Calculated properties

Y₃AlTiS₇ (#173) was studied in DFT (r2SCAN), where its bulk modulus equals 65 GPa. Within r²SCAN+rVV10, Rb₂Sc₂Bi₂S (#139) is found to have a bulk modulus of 31 GPa. IrSbP (#14) was studied in DFT (r2SCAN), where its bulk modulus equals 165 GPa. MoPt₂Cu (#123) was studied in DFT (r2SCAN), where its bulk modulus equals 245 GPa. MgLa₂TlN (#123) was studied in DFT (r2SCAN), where its bulk modulus equals 73 GPa. BaAu₂SnS₄ (#20) was studied in r²SCAN+rVV10, where its bulk modulus equals 38 GPa. Within DFT (r2SCAN), Ba₂FeN (#140) is found to have a bulk modulus of 40 GPa. Within DFT (r2SCAN), HfTi₂C₃ (#71) is found to have a bulk modulus of 252 GPa. Within DFT (r2SCAN), TiVPt₂ (#123) is found to have a bulk modulus of 216 GPa. Within r²SCAN+rVV10, Sr₂CaP₄ (#43) is found to have a bulk modulus of 49 GPa. Gd₈Lu₇GaO₂₄ (#2) was studied in DFT (r2SCAN), where its bulk modulus equals 162 GPa. Within r²SCAN+rVV10, Cd₃In₂Se₆ (#156) is found to have a bulk modulus of 52 GPa.